Calculated properties

## Cs6Si43H6 (space group R32)
DFT-HSE06 results
calculated minimum direct band gap: 0.64 eV

## K2CuAsCl6 (space group C2)
r2SCAN+rVV10 results
calculated minimum direct band gap: 1.72 eV

## defect chalcopyrite CdAl2Se4 (space group I-4), +0.8% biaxial strain in the (001) plane
DFT-PBEsol results
remark: doubtful
hole effective mass m_h* harmonically averaged over directions: 0.405 m_e

## Ca2In5Bi (space group Pbam)
DFT-r2SCAN results
occupation n_6p per Bi atom: 3.6
occupied Bi 6p band centre relative to E_F: -2.62 eV

## ZnGa2Te3Se (space group P1)
r2SCAN+rVV10 and r2SCAN results
largest longitudinal piezoelectric stress constant: 0.09 C/m2
highest longitudinal piezoelectric charge constant d: 1.7 pC/N
max. piezo charge constant d (shear mode): 3.4 pC/N
absolute value of the hydrostatic piezoelectric charge coefficient: 0.3 pC/N
max. longitudinal piezo voltage constant g: 17.1 mV m/N
largest electromechanical coupling k_t²: 0.1 %

## CaAg2P4O12 (space group P4/nbm), at 600 K
DFT-r2SCAN results
median heat-carrier MFP: 1.6 nm
median phonon group velocity (heat-carrying modes): 1.9 km/s
median lifetime of the phonons responsible for heat conduction: 0.87 ps

## Ge2SiS4 (space group P21/c), point defect v_S, site 4e at 0.25 0.54 0.41, in the growth that favours it most
r2SCAN+rVV10 with HSE06 band edges results
remark: further charges may be stable
energy of formation for net charge +2 with the electron chemical potential at the VBM: -0.27 eV
energy of formation for net charge +1 with the electron chemical potential at the VBM: 1.25 eV
energy of formation for net charge 0 with the electron chemical potential at the VBM: 1.70 eV

## Mg2HfZn6 (space group Immm)
DFT-r2SCAN results
unscreened Drude ħω_p: 5.70 eV
lowest of the three principal unscreened plasma energies: 4.92 eV
lowest plasmon frequency: 13.55 eV
localized surface plasmon resonance quality factor −ε_1/ε_2 at 633 nm: 0.59
total solar absorptance of an opaque surface: 29 %
daylight transmittance of a 10 nm film: 19 %

## NbTe3 (space group Cmcm)
r2SCAN+rVV10 results
bulk resistivity times mean free path along the axis where the product is largest: 112 ×10⁻¹⁶ Ω m²

## NiMn(PO4)2 (space group R3)
DFT-HSE06 results
calculated minimum direct band gap: 2.23 eV

## Zr2Co3Sn2 (space group R3m)
DFT-r2SCAN results
calculated bandgap: 0.00 eV

## Pd12AgSn3 (space group P4/mmm), point defect Sb_Sn (site 1 of 2), 1 in 6
HSEsol results
density of electronic states g(E) within roughly 0.4 eV on either side of the Fermi level: 0.442 states/eV per atom

## Rb4ScU3S8 (space group R-3m)
r2SCAN+rVV10 results
partial DOS of Sc 3d states at E_F per eV and Sc atom: 0.34
partial DOS of U 6d states at E_F per eV and U atom: 0.21
partial DOS of U 5f states at E_F per eV and U atom: 0.45
partial DOS of S 3p states at E_F per eV and S atom: 0.038

## Ba5Bi3 (space group P63/mcm)
DFT-HSE06 results
calculated minimum direct band gap: 0.20 eV

## K2CuCo2(SH)S3 (space group Aem2)
DFT-HSE06 results
calculated bandgap: 2.30 eV

## Na2O2 (space group P-62m), (10-10) surface, ending in Na over 2 O, Na and Na2O2
DFT-r2SCAN results
outward shift δz of outer Na atoms with respect to mid-slab: -0.09 Å